Computed values

| formula | space group | functional | result |
|---|---|---|---|
| monoclinic Zn2Al3SiAsTe7 | Pm | HSE06 hybrid DFT | unit-cell volume (Z = 1) 417.9 Å³ |
| LaNiRu | Imma | r2SCAN meta-GGA | cell volume 210.6 Å³; number of formula units Z 4 |
| monoclinic C5H5FIN | P21/m | HSE06+D3 | conventional cell volume 362.4 Å³; number of atoms in the cell 26 |
| scheelite HoVO4 | - | r2SCAN meta-GGA | unit cell volume (24 atoms) 278.4 Å³ |
| monoclinic GaPO4 | Cc | r2SCAN meta-GGA | unit-cell volume 363.4 Å³; number of atoms in the cell 24; volume per atom 15.14 Å³ |
| CsK3Ag2Sb2 | Pm | PET-OMat-S+D3(BJ) (machine-learned potential) | volume of the unit cell 281.2 Å³; number of formula units Z 1 |
| orthorhombic Pb3Mg4TiO12 | Pbca | r²SCAN+rVV10 | cell volume (80 atoms) 953.6 Å³ |
| trigonal GaAl2N3 | P3m1 | DFT (PBE) | unit-cell volume (Z = 1) 67.25 Å³ |